Computed values

formula  space group  experimental value  functional  result
CsH  Cmcm, No. 63  CsH (Fm-3m): band gap 4.4 eV (at zero pressure)  HSE  calculated band gap 3.46 eV
Zr₁₀Ga₆C  P3̄1m, No. 162  -  r²SCAN  electrons per atom (filled shells, Zr 4d) 2.9; band centre from the Fermi level (filled shells, Zr 4d) -1.63 eV; electrons per atom (filled shells, Ga 4s) 1.2; band centre from the Fermi level (filled shells, Ga 4s) -6.32 eV; electrons per atom (filled shells, Ga 4p) 2.5; band centre from the Fermi level (filled shells, Ga 4p) -1.82 eV